LDA predicts that tetragonal Ta$_5$Mn$_4$Co in P4/mmm, No. 123 (remark: other calculations of this phase find no net moment) has a magnetic moment of 1.23 μB/formula unit.
r2SCAN+rVV10 predicts that orthorhombic Mg$_4$In$_5$ in Cmmm, No. 65 has a magnetic moment of 0.00 μB/formula unit.